Computed values

Within B1WC, wolframite-type nickel tungstate (+0.75% (010) biaxial strain) (remark: not the ground state) is found to have a net magnetic moment of 0.33 μB per atom. K2PuS3 (space group C2/m) was studied in r2SCAN+rVV10, where its net magnetic moment equals 0.67 μB per atom. Within hybrid DFT (HSE06), uranium trioxide (space group P4/mbm) is found to have a net magnetic moment of 0.00 μB per atom. Within DFT (r2SCAN), K3YbSi2O7 (space group P63/mcm) is found to have a net magnetic moment of 0.00 μB per atom. Within DFT (r2SCAN), FeCoB8 (space group P2/m) is found to have a net magnetic moment of 0.15 μB per atom. AcPd2Ge2 (space group C2/c) was studied in DFT (r2SCAN), where its net magnetic moment equals 0.00 μB per atom. CsUAuTe3 (space group Cmcm) was studied in HSEsol, where its net magnetic moment equals 0.33 μB per atom. Within DFT (r2SCAN), KSi18As6 (space group P-31m) is found to have a net magnetic moment of 0.00 μB per atom. Within DFT (r2SCAN), PtNiF2(11-20) surface (space group R-3m) (film 8.4 angstroms in thickness) (remark: doubtful) is found to have a net magnetic moment of 0.63 μB per atom. Within DFT (r2SCAN), MnPb (space group P213) is found to have a net magnetic moment of 1.98 μB per atom. Within r2SCAN+U, NaCeCu2F8 (space group I422) is found to have a net magnetic moment of 0.00 μB per atom. Within DFT (r2SCAN), OsOF3 (space group P212121) is found to have a net magnetic moment of 0.00 μB per atom.